Calculated properties

BiAu₈Ca₃ (P3m1, No. 156)
functional: r2SCAN
single-crystal elastic constant C11: 138 GPa
single-crystal elastic constant C12: 77.4 GPa
single-crystal elastic constant C13: 67.6 GPa
single-crystal elastic constant C33: 127 GPa
single-crystal elastic constant C44: 11.1 GPa
single-crystal elastic constant C14: -1.8 GPa